DFT results

When Hg2Mg4S3Se3 (P3m1) is calculated with r2SCAN, the conventional cell volume (Z = 1) is 306.3 Å³.
When Au3Ca2Ga (Pmm2) is calculated with PBEsol, the unit-cell volume is 128.2 Å³ and the number of formula units Z is 1.
We ran r2SCAN+rVV10 on Ba2ScVO6 (Fm-3m) and found that its conventional cell volume is 516.0 Å³, its number of formula units Z is 4 and its volume per atom is 12.90 Å³.
We ran LDA on cubic perovskite PZO and found that its unit cell volume (Z = 1) is 69.61 Å³ and its volume per atom is 13.92 Å³.
We ran r2SCAN on Ba2GaPd4Zn3 (P-4m2) and found that its unit-cell volume is 211.1 Å³ and its number of formula units Z is 1.
We ran PET-MAD-S 1.6 (machine-learned potential) on C2GeSi2Sn3 (P1) and found that its unit cell volume is 154.6 Å³, its number of atoms in the cell is 8 and its volume per atom is 19.32 Å³.
We ran N12 on In7P2As4Sb (R3m) and found that its unit cell volume (hexagonal axes) is 1178 Å³ and its number of atoms in the cell is 42.
When BiInS (C2/m) is calculated with r2SCAN+D3(BJ), the unit-cell volume (Z = 4) is 361.6 Å³.
We ran r2SCAN on AgFe2Pd9 (P4/mmm) and found that its unit cell volume is 177.0 Å³ and its number of formula units Z is 1.
We ran r2SCAN on AgCa12Sr3 (P4/mmm) and found that its cell volume (Z = 1) is 683.0 Å³.
We ran HISS on Ag2Cl6MnPb (R-3) and found that its unit cell volume (hexagonal axes) is 794.2 Å³ and its number of atoms in the cell is 30.
When Cd3HgTe7Zn3 (R3m) is calculated with Stillinger-Weber (force field), the unit cell volume (hexagonal axes) is 1318 Å³ and the number of formula units Z is 3.
We ran MACE-MPA-0 (machine-learned potential) on GeSY (P4/nmm) and found that its cell volume (Z = 2) is 125.7 Å³ and its volume per atom is 20.95 Å³.
We ran r2SCAN+D3(BJ) on Nb2WMoSe8 (Pmm2) and found that its unit-cell volume is 255.5 Å³ and its number of formula units Z is 1.
When Ca5InSb2 (I4/mcm) is calculated with r2SCAN+rVV10, the volume of the conventional unit cell is 955.8 Å³ and the number of formula units Z is 4.
When Mg7O8Sr (P3m1) is calculated with PBEsol, the conventional cell volume (Z = 1) is 206.2 Å³.